Within GGA-PBEsol, trigonal RaCd2As2 (radium cadmium arsenide) [P-3m1] is found to have a conventional cell volume of 138.8 Å³ and a number of atoms in the cell of 5.
Within MACE-MPA-0+D3(BJ) (machine-learned potential), tetragonal Sc5GaN6 (scandium gallium nitride) [P4/mmm] is found to have a conventional cell volume (12 atoms) of 131.8 Å³.
Within r²SCAN+rVV10, monoclinic Bi1 Se3 Te1 [P2_1/m] is found to have a conventional cell volume (Z = 2) of 311.2 Å³ and a volume per atom of 31.12 Å³.
Within r²SCAN, hexagonal ScNbN2 (scandium niobium nitride) [P6_3/mmc] is found to have a conventional cell volume (Z = 2) of 86.32 Å³ and a volume per atom of 10.79 Å³.
Within r²SCAN, orthorhombic Au-Be compound Au2Be3 [Cmcm] is found to have a conventional cell volume of 240.0 Å³ and a number of formula units Z of 4.
Within r²SCAN, tetragonal Li2CaTiO4 (lithium calcium titanium oxide) [I-42m] is found to have a conventional cell volume of 177.6 Å³ and a number of atoms in the cell of 16.
SbBiSe2Te [R3m] was studied in PBE+D3(BJ), where its conventional cell volume (hexagonal axes) equals 432.1 Å³ and its number of atoms in the cell equals 15.
Within GGA-PBEsol, monoclinic bismuth indate [C2/m] is found to have a conventional cell volume (Z = 4) of 296.1 Å³.
cubic In-Zr-Cu compound InZrCu4 [F-43m] was studied in BLYP, where its conventional cell volume equals 374.0 Å³ and its number of atoms in the cell equals 24.
monoclinic Mg3 Se1 Te2 [C2/m] was studied in DFT-LDA, where its conventional cell volume equals 574.9 Å³ and its number of atoms in the cell equals 24.
orthorhombic CdBeTe2 (cadmium beryllium telluride) [Pca2_1] was studied in r²SCAN+rVV10, where its conventional cell volume (32 atoms) equals 888.0 Å³.
Within r²SCAN-L, hexagonal tricopper silicide [P6_3/mmc] is found to have a conventional cell volume of 95.47 Å³ and a number of formula units Z of 2.